Computed values

According to r2SCAN+rVV10, rhombohedral YNa2KBr6 (R3) has a formation energy per atom of -1.96 eV per atom.